formula & symmetry & system & functional & result \\
\hline
Al2 K1 O4 Rb1 & Pbca, No. 61 & - & r2SCAN & average volume per atom 14.8 Å³/atom \\
Cu2 O2 Sr1 & I4$_{1}$/amd, No. 141 & (100) slab, against: GaAs & band alignment (HSE06, as a correction to r2SCAN+rVV10) & E$_{CBM}$ − E$_{CBM}$(GaAs) for the most stable facet in HSE06 2.54 eV; HSE06 hole injection barrier from GaAs at the lowest-energy surface -0.85 eV; minimum band offset relative to GaAs (HSE06) -0.85 eV \\